| compound | space group | system | functional | average lattice thermal conductivity at 300 K from the Boltzmann transport equation (HSE06, mass of one element changed) [W/mK] | lattice thermal conductivity along the most conductive direction at 300 K from the Boltzmann transport equation (HSE06, atomic mass of one element changed) [W/mK] | lowest directional κ_L at 300 K from the HSE06 phonon Boltzmann transport equation with one element's mass modified [W/mK] | κ_L,max/κ_L,min at 300 K (HSE06 phonon BTE, mass of one element altered) | HSE06-BTE mean phonon thermal conductivity κ_ph at 300 K with no isotope disorder and the mass of one element substituted [W/mK] | HSE06-BTE average phonon linewidth normalized by frequency at 300 K with mass substitution on one element [%] |
|---|---|---|---|---|---|---|---|---|---|
| stannite CuZn2GaSe4 | #121 | temperature: 300, grain: 20, mass of: Se, mass: 127.6 | Boltzmann equation in the hybrid HSE06, with Se's mass set to 127.6 | 10.09 | 10.89 | 9.68 | 1.13 | 10.33 | 1.16 |